compound; symmetry; theory; calculated minimum direct band gap [eV]; calculated band gap including spin-orbit coupling [eV]
Y₂BeAlBO₇; P2₁, no. 4; HSE06; 6.92; 6.84